Simulation summary

Compound, Symmetry, Case, Theory, Remark, Result
tetragonal ErPS4, #142, -, HSE, 4f levels left out, calculated band gap 3.19 eV
monoclinic CsKReS4, #11, -, r2SCAN+rVV10, -, enthalpy of formation -0.96 eV/atom
rhombohedral ordered Hf0.75Zr0.25Co, #166, "neutral Hf monovacancy (site 2 of 2), 32-atom simulation cell", PBEsol+DMFT, -, highest long-lived on-site d-electron moment in the paramagnetic (PM) phase 0.600 Bohr magnetons; max. d-shell μ_inst 1.527 Bohr magnetons
chalcopyrite In0.5Al0.5As, -, -, r²SCAN, -, explicit (electron-phonon) part of the temperature derivative of the energy gap at 300 K -0.34 meV/K; electron-phonon zero-point renormalization of the band gap (fixed lattice) -47 meV; fixed-lattice el-ph ΔE_g(300 K) including ZPR -122 meV
triclinic CdB2ZrS3O3, #1, -, r²SCAN, -, lowest Γ-point phonon frequency excluding acoustic modes (imaginary reported as negative) 66.07 cm⁻¹; ⟨ε_∞⟩ 4.702; directionally averaged long-wavelength refractive index 2.168
monoclinic lithium hafnate (Li2HfO3), #15, "Li monovacancy, Wyckoff position 4e at (0, 0.92, 0.25)", r2SCAN with HSE06 band edges, further charges may be stable, "PL FWHM (300 K, electron capture, initial charge 0) 0.77 eV"
tetragonal B3N2P, #119, uniaxial [100] strain of +4.5%, GGA-PBEsol, -, "lowest Γ-point phonon frequency excluding acoustic modes (imaginary reported as negative) 338.4 cm⁻¹; average κ_L at 300 K 121.4 W/(m·K); 300 K lattice thermal conductivity (LTC) transverse to the c axis 140.1 W/(m·K); isotopically pure lattice thermal conductivity κ_pure at 300 K, averaged over x, y and z 130.8 W/(m·K)"
orthorhombic LaNi2Zn10, #69, -, r²SCAN, -, Re ε_r at 633 nm wavelength -6.2; imaginary permittivity ε″ at 633 nm 24
MgMnTeO6, P312, -, r2SCAN+U and HSE06, -, frequency of the highest polar LO mode 757 cm⁻¹
tetragonal SrMnBi2, #139, -, r2SCAN+rVV10, -, strontium electric field gradient (V_zz) 0.04 ×10²¹ V/m²; manganese electric field gradient (V_zz) 1.13 ×10²¹ V/m²; asymmetry parameter of the electric field gradient at Mn 0.00; magnitude of e²qQ/h at the Mn site 9.02 MHz; max. NQR freq. (Mn) 2.71 MHz
trigonal BaCaAg2As2, #164, -, BEEF-vdW, -, lowest Γ-point phonon frequency excluding acoustic modes (imaginary reported as negative) 37.84 cm⁻¹
orthorhombic Ca3SbAs, #64, -, r2SCAN+rVV10, -, calculated minimum direct band gap with spin-orbit coupling 0.06 eV
cubic ordered Cd0.125Zn0.875Se, #216, "substitutional F on the Se site, Wyckoff position 16e at (0.87, 0.87, 0.87)", r2SCAN with HSE06 band edges, -, photoluminescence linewidth at 300 K for recombination of a valence-band hole with the defect in charge state -1 0.39 eV
hexagonal NaZnP, #194, type: half-Heusler, the RPA on a second structure type (on r2SCAN's orbitals), -, ΔE_RPA (half-Heusler) 172 meV atom⁻¹; abs(E_RPA − E_RPA(half-Heusler)) 172 meV atom⁻¹
orthorhombic Ba3GaO (0 0 1), #62, terminated by 2 Ba over Ba, r2SCAN+rVV10, -, outward relaxation of surface Ba atoms relative to the slab center -0.34 Å
rhombohedral Ga4Bi3As, #160, -, GGA-PBEsol, "metallic, and in good metals electrons carry most of the heat; the lattice part leaves out scattering by electrons, so may be too high", "lowest Γ-point phonon frequency excluding acoustic modes (imaginary reported as negative) 26.09 cm⁻¹; average κ_L at 300 K 5.858 W/(m·K); 300 K lattice thermal conductivity (LTC) transverse to the c axis 6.328 W/(m·K); lattice thermal conductivity parallel to c (300 K) 4.916 W/(m·K); isotopically pure lattice thermal conductivity κ_pure at 300 K, averaged over x, y and z 5.886 W/(m·K)"
orthorhombic AuSnSb2, #65, -, GGA-PBEsol, -, lowest Γ-point phonon frequency excluding acoustic modes (imaginary reported as negative) 61.86 cm⁻¹
tetragonal Ag2Cu2InSn, #107, in the unit cell of Pd2Cu2InSn, r²SCAN, -, lowest Γ-point phonon frequency excluding acoustic modes (imaginary reported as negative) 67.90 cm⁻¹
orthorhombic SrNbWO6, #19, -, r²SCAN, the magnetic order is undecided, "maximum local magnetic moment 0.20 Bohr magnetons; magnetisation μ_0M 0.00 T; magnitude of the spin polarization at the Fermi level 0.00 %; lowest energy among non-FM spin configurations, referenced to FM -2 meV per magnetic atom"
orthorhombic Na2(SH)(SeH), #26, -, r²SCAN, -, sulfur electric field gradient (V_zz) 18.7 ×10²¹ V/m²; asymmetry parameter of the electric field gradient at S 0.01; magnitude of e²qQ/h at the S site 31.3 MHz; max. NQR freq. (S) 15.7 MHz
hexagonal Ba5Re3O15Cl, #185, -, r²SCAN, -, Ba 5p electron count per atom (filled states) 5.9; normalized first moment of the occupied Ba 5p projected density of states about the VBM -10.33 eV; Re 5d electron count per atom (filled states) 3.8; normalized first moment of the occupied Re 5d projected density of states about the VBM -4.87 eV; O 2p electron count per atom (filled states) 4.9; normalized first moment of the occupied O 2p projected density of states about the VBM -2.35 eV
melonite (nickel ditelluride), -, -, PBEsol+SOC, -, "v_F,rms 0.65 ×10⁶ m/s; logarithmic moment ω_ln of the Eliashberg function 12 meV; ħω̄_2 14 meV; electron-phonon coupling constant λ times mean square phonon energy 80 meV²; median phonon energy weighted by α²F(ω)/ω 12 meV; high-energy cut-off of the phonon spectrum 28 meV"
monoclinic Zn(NO3)2·2H2O, #14, holes in the valence band, r2SCAN+SOC, -, maximum S²σ/τ at 300 K 6.9 ×10¹⁰ W/(m K² s); maximum S²σ/τ at 600 K 10 ×10¹⁰ W/(m K² s); maximum S²σ/τ at 900 K 11 ×10¹⁰ W/(m K² s)
orthorhombic Mn5Ru6Ge, #65, -, r2SCAN+SOC, -, spin-only magnetisation 1.11 T
hexagonal Y3Mg3PdSi2, #189, -, r²SCAN, -, shear modulus G 53.3 GPa; tensile modulus 130 GPa; ν 0.22; crystallographic density D_x 4.31 g/cm3; K 77.0 GPa; elastic anisotropy index Aᵁ 0.46
tetragonal MgHg8, #139, -, HSE, -, calculated band gap 0.00 eV
tetragonal Ce2CuRh5B2, #139, -, MACE-MPA-0 (machine-learned potential), -, B_0 174 GPa
rhombohedral ordered ZnTe0.25Se0.75, #160, "Te-on-Zn antisite, site 3a: 0 0 0.49", r2SCAN+rVV10 with HSE06 band edges, further charges may be stable, "ZPL position for hole capture by a center of charge -1 1.06 eV; relaxation energy E_rel (hole capture, initial charge -1) 0.75 eV; mean phonon energy of the q → q + 1 hole-capture transition with q = -1 12 meV; Huang–Rhys factor S (lower bound, hole capture, q = -1) 62.6; classical hole capture barrier from the configuration coordinate diagram (initial charge -1) 0.03 eV"
monoclinic AgInO(SeO4), #15, -, r²SCAN, -, electron band mass 0.35 m0
tetragonal Fr2EuH4, #139, -, r2SCAN+rVV10, -, in-plane (ab) electron effective mass 0.38 m0
Nd3FeO6, Cmc21, at 300 K, r2SCAN+U, -, a-axis lattice thermal conductivity 4.1 W/(m·K); lattice thermal conductivity along [010] 3.6 W/(m·K); lattice thermal conductivity along the c axis 5.5 W/(m·K)
ErP5O14, Pnma, -, r²SCAN, 4f levels left out, hull distance 0.0 meV atom⁻¹; crystallographic density D_x 3.68 g/cm3